Simulation summary

Q: What does r2SCAN meta-GGA give for Ag₃Sn₂Si₃P₆ (I4̄3m, No. 217) (remark: without LO-TO splitting)?
A: The highest-frequency Γ mode without LO–TO splitting is 473 cm^-1.

Task: estimate the r2SCAN meta-GGA result for W2RuIr9 (P4/mmm).
Answer: shortest W–Ir distance 2.68 Å, minimum Ir–Ir interatomic distance 2.72 Å and shortest Ru–Ir distance 2.73 Å

Task: estimate the sX-LDA result for MoSi2-type Ti₂Pd.
Answer: calculated bandgap energy 0.00 eV

Q: What does r2SCAN+rVV10 give for C₁₂H₁₇NS₂ (P2₁, No. 4)?
A: The electron effective mass mn* (density of states) is 4.8 m_e, the Nc at room temperature is 2.6e+20 per cm³, the gap to the next-higher conduction band is 0.33 eV, the hole effective mass mp* is 8.6 m_e, the density-of-states mass md* for holes is 6.4 m_e and the effective valence band density of states (300 K) is 4e+20 per cm³.

Task: estimate the r2SCAN+rVV10 with HSE06 band edges result for the Rh (001)–Hf-terminated SrHfO₃ (101) interface.
Answer: ΦBn 3.06 eV

Task: estimate the HSE06 hybrid DFT result for CsTlAgCl₃ (P2₁/m, No. 11).
Answer: calculated minimum vertical gap between the valence and conduction bands 4.12 eV, bandgap calculated with spin–orbit coupling (SOC) 4.05 eV and calculated Eg^dir (with SOC) 4.07 eV

Q: What does HSE06 hybrid DFT give for Ca₂CeThAs₄ (P2/m, No. 10)?
A: The calculated minimum vertical gap between the valence and conduction bands is 0.86 eV, the bandgap calculated with spin–orbit coupling (SOC) is 0.77 eV and the calculated Eg^dir (with SOC) is 0.78 eV.

Q: What does r2SCAN meta-GGA give for PtCu₂Au₅ (Pbam, No. 55)?
A: The Bader volume averaged over Pt sites is 17.4 Å³, the Bader volume averaged over Cu sites is 11.2 Å³ and the Bader volume averaged over Au sites is 17.4 Å³.